First-principles data

Crystal & Space group & Theory & Result & lab value \\
\hline
Ru2Si2U & I4/mmm, #139 & r²SCAN & E_above_hull 0.0 meV per atom; cohesive energy per atom 6.31 eV atom⁻¹; density of states at the Fermi level 0.49 per eV per atom; bare electronic specific heat coefficient γ 5.75 mJ/(mol K²); ρ 9.95 g/cm3; heat of formation with spin-orbit effects included -0.836 eV atom⁻¹ & Sommerfeld coefficient = 60 mJ/(mol K²) (tetragonal, normal state), density = 10.1 g/cm³ (body-centred tetragonal) \\
HfPt5Ge & P4/mmm & r²SCAN & E_above_hull 0.0 meV per atom; cohesive energy per atom 6.42 eV atom⁻¹; density of states at the Fermi level 0.12 per eV per atom; bare electronic specific heat coefficient γ 1.96 mJ/(mol K²); ρ 17.88 g/cm3; heat of formation with spin-orbit effects included -0.859 eV atom⁻¹ & - \\
CoNiZr2 & P-1, #2 & r²SCAN & E_above_hull 103 meV per atom; cohesive energy per atom 5.47 eV atom⁻¹; density of states at the Fermi level 0.70 per eV per atom; bare electronic specific heat coefficient γ 6.56 mJ/(mol K²); ρ 7.70 g/cm3 & - \\
Ce2IrNi & P2_1/m, #11 & r²SCAN & E_above_hull 46 meV per atom; cohesive energy per atom 5.51 eV atom⁻¹; density of states at the Fermi level 1.60 per eV per atom; bare electronic specific heat coefficient γ 15.08 mJ/(mol K²); ρ 10.41 g/cm3; heat of formation with spin-orbit effects included -0.578 eV atom⁻¹ & - \\
Cu2NiY2 & C2/m, #12 & r²SCAN & E_above_hull 18 meV per atom; cohesive energy per atom 4.41 eV atom⁻¹; density of states at the Fermi level 0.58 per eV per atom; bare electronic specific heat coefficient γ 6.85 mJ/(mol K²); ρ 6.35 g/cm3 & - \\
Ba3AlO & Pm-3m & r2SCAN+rVV10 & E_above_hull 17 meV per atom; cohesive energy per atom 3.90 eV atom⁻¹; density of states at the Fermi level 0.69 per eV per atom; bare electronic specific heat coefficient γ 8.20 mJ/(mol K²); ρ 4.69 g/cm3 & - \\
GeMn2Ni2Si & Pmc2_1, #26 & r²SCAN & E_above_hull 10 meV per atom; cohesive energy per atom 4.47 eV atom⁻¹; density of states at the Fermi level 0.33 per eV per atom; bare electronic specific heat coefficient γ 4.68 mJ/(mol K²); ρ 7.23 g/cm3 & - \\
As2CeP3 & P2_1/m, #11 & r²SCAN & E_above_hull 12 meV per atom; cohesive energy per atom 3.92 eV atom⁻¹; density of states at the Fermi level 0.04 per eV per atom; bare electronic specific heat coefficient γ 0.60 mJ/(mol K²); ρ 4.84 g/cm3 & - \\